Simulation summary

compound & space group & case & functional & remark & result \\
\hline
AlBaGaTe$_4$ & P4/nbm, tetragonal & Al-site vacancy & r2SCAN+rVV10 with HSE06 band edges & further charges may be stable & zero-phonon transition energy for electron capture by the q = +2 defect 1.35 eV; d$_{FC}$ (electron capture, initial charge state +2) 0.54 eV; luminescence band maximum for radiative capture of an electron by the defect with charge +2 0.82 eV; FWHM at room temperature of the luminescence from electron capture by a centre of charge +2 0.39 eV \\
1L GaSe on a Ni(100) electrode & - & - & r2SCAN+rVV10 with HSE06 band edges & this method failed a lab check: a barrier's change between two contacts, against spectra & φ$_{Bn}$ 0.938 eV; φ$_{Bp}$ 2.05 eV \\
HgCN2 & P21/c & (001) surface, ending in N over N and C & r2SCAN+rVV10 & - & change in distance of the outermost N atoms from the slab midplane on relaxation -0.81 Å \\
Fe8N & I4/mmm & - & GGA-PBEsol & - & EPC constant λ for minority-spin electrons 0.58; electron–phonon transport coupling constant λ$_{tr}$ for minority-spin carriers 0.56 \\
Si0.96875Ge0.03125/Si0.5Ge0.5 on Si(001) & - & - & HSE06 + SOC & - & E$_c$(Si$_{0.5}$Ge$_{0.5}$) - E$_c$(Si$_{0.96875}$Ge$_{0.03125}$) 0.172 eV; E$_v$(Si$_{0.96875}$Ge$_{0.03125}$) - E$_v$(Si$_{0.5}$Ge$_{0.5}$) -0.488 eV; calculated bandgap of Si$_{0.96875}$Ge$_{0.03125}$ 1.10 eV; calculated bandgap of Si$_{0.5}$Ge$_{0.5}$ 0.781 eV \\
Cd$_2$Te$_3$Zn & Cmc2$_1$, orthorhombic & - & bond-order (force field) & - & Voigt–Reuss–Hill shear modulus 19.33 GPa; modulus of elasticity (Hill average) 50.30 GPa; ω$_{max}$(Γ) of the simulation cell 232.7 cm-1; mixing energy relative to ZnTe and CdTe in the P63mc structure 4.999 meV per atom; Voigt-Reuss-Hill Poisson ratio ν$_{VRH}$ 0.301; longitudinal sound velocity v$_l$ (polycrystalline) 3.396 km s⁻¹ \\
AlAs$_2$KO$_7$ & P$\bar{1}$, triclinic & - & r²SCAN & - & effective mass m$_n$* for electrons 15° away from [110] 0.48 m₀; effective mass m$_n$* for electrons 9° away from [011] 0.50 m₀; effective mass m$_n$* for electrons 16° away from [1$\bar{1}$1] 0.59 m₀ \\
wurtzite CdS & - & substitutional Li impurity at the Cd site & HSE & - & transition level ε(+1/-1) measured from the VBM 0.40 eV; transition level ε(+1/-1) measured down from the CBM 1.83 eV \\
Cl$_5$PaRb & C2/c, monoclinic & - & r2SCAN+rVV10 & - & ΔE$_{hull}$ 59 meV per atom; E$_{coh}$ 4.32 eV per atom; crystallographic density D$_x$ 3.73 g/cm³; formation energy with SOC -2.280 eV per atom \\
ordered Sn$_{0.25}$Ge$_{0.75}$SSe$_{0.5}$Te$_{0.5}$ & Cm, monoclinic & - & r2SCAN+D3(BJ) & - & DOS within ~0.4 eV of E$_F$ 0.184 states/eV per atom \\
norbergite-type BFe$_3$O$_6$ & - & at 600 K & r2SCAN+U & - & third-order anharmonic force in classically sampled thermal configurations as a percent of the harmonic force 19; 4ph percentage of the scattering rate of heat-carrying modes 10; tunnelling contribution as a percentage of thermal conductivity 21 \\
Cl$_6$Pb$_2$Zn & C2/c, monoclinic & - & r2SCAN+rVV10 & - & volume 26.6 A^3/atom \\
La3Ni2Si7 & Cmmm & - & r²SCAN & - & formation energy from the elements -0.60 eV per atom \\
AlAsCdSe & R3m, rhombohedral & - & r²SCAN & - & powder SHG coefficient 26.7 pm/V; largest nonlinear optical coefficient d with fundamental and second harmonic polarised in the same direction 41.0 pm/V; Miller δ 0.101 pm/V \\
Co$_4$Ge$_2$Si$_2$Zr$_3$ & Immm, orthorhombic & - & GGA-PBEsol & - & magnetic moment per atom 0.00 μ_B/atom \\
N$_3$Ti$_2$Zr$_2$ & C2/m, monoclinic & - & r²SCAN & - & avg. Im ε$_{inter}$ for λ from 800 to 2500 nm 33 \\